Computed values

- Sc3Se8Tl3U [R-3m, No. 166]: r2SCAN+rVV10 electron band mass 6.90 m0